Computed values

SnO2 (P42/nmc) was studied in DFT (LDA), where its cell volume (Z = 2) equals 67.42 Å³ and its volume per atom equals 11.24 Å³.

CuMgO2 (P-6m2, hexagonal) was studied in DFT-PBE, where its unit cell volume (4 atoms) equals 44.88 Å³.